1. kesterite-type copper magnesium tin selenide, H$_{i}$ defect: a hydrogen-like model (on r2SCAN's band mass) (remark: a hydrogen-like estimate) defect's donor level, below the conduction-band bottom 0.01 eV, defect's deepest level, from the nearer band edge 0.01 eV
2. Ruddlesden–Popper Ti$_3$Sr$_4$O$_{10}$, F$_{i}$ defect: r2SCAN, against HSE06's band edges defect's donor level, below the conduction-band bottom 2.20 eV, defect's acceptor level, above the valence-band top 1.16 eV, defect's deepest level, from the nearer band edge 1.16 eV
3. Ti$_3$Pb$_2$O$_8$ (space group C2/m), Cu$_{Pb}$ defect: r2SCAN+rVV10, against HSE06's band edges defect's donor level, below the conduction-band bottom 2.52 eV, defect's acceptor level, above the valence-band top 0.96 eV, defect's deepest level, from the nearer band edge 0.96 eV
4. silicon diselenide (space group Ibam), Cr$_{Si}$ defect: r2SCAN+rVV10, against HSE06's band edges defect's donor level, below the conduction-band bottom 2.31 eV, defect's acceptor level, above the valence-band top 1.19 eV, defect's deepest level, from the nearer band edge 1.19 eV
5. zinc-blende Ge$_{0.5}$Si$_{0.5}$, H$_{i}$ defect: r2SCAN, against HSE06's band edges defect's donor level, below the conduction-band bottom 0.63 eV, defect's acceptor level, above the valence-band top 0.47 eV, defect's deepest level, from the nearer band edge 0.47 eV, formation energy of interstitial H⁺ at the valence-band top 1.72 eV
6. Na2YSn(PO4)3 (space group Cc), Si on P's site: r2SCAN, against HSE06's band edges defect's donor level, below the conduction-band bottom 4.45 eV
7. 4H-SiC (space group P63mc), Fe on Si's site: r2SCAN, against HSE06's band edges defect's donor level, below the conduction-band bottom 2.22 eV, defect's acceptor level, above the valence-band top 1.43 eV, defect's deepest level, from the nearer band edge 1.43 eV
8. Sn3O4F4 (space group C2/c), interstitial F: r2SCAN+rVV10, against HSE06's band edges defect's donor level, below the conduction-band bottom 2.18 eV, defect's acceptor level, above the valence-band top 1.89 eV, defect's deepest level, from the nearer band edge 1.89 eV
9. boron monoselenide (space group R3m), H$_{i}$ defect: r2SCAN+rVV10, against HSE06's band edges defect's donor level, below the conduction-band bottom 1.54 eV, defect's acceptor level, above the valence-band top 1.11 eV, defect's deepest level, from the nearer band edge 1.11 eV, formation energy of interstitial H⁺ at the valence-band top 1.28 eV
10. HfHgCuKO$_4$ (space group P2/m), Ni$_{Cu}$ defect: r2SCAN, against HSE06's band edges defect's donor level, below the conduction-band bottom 1.92 eV, defect's acceptor level, above the valence-band top 2.05 eV, defect's deepest level, from the nearer band edge 1.00 eV, peak energy of the acceptor's emission 1.53 eV, defect's classical barrier to capture 1.49 eV
11. gallium tantalate (space group Pnc2), Cr$_{Ga}$ defect: r2SCAN, against HSE06's band edges defect's donor level, below the conduction-band bottom 3.32 eV, defect's deepest level, from the nearer band edge 1.76 eV, defect's acceptor level, above the valence-band top 4.72 eV
12. Ca3Al3SbSi2O14 (space group P321), interstitial C: r2SCAN, against HSE06's band edges defect's donor level, below the conduction-band bottom 2.06 eV, defect's acceptor level, above the valence-band top 3.94 eV, defect's deepest level, from the nearer band edge 2.06 eV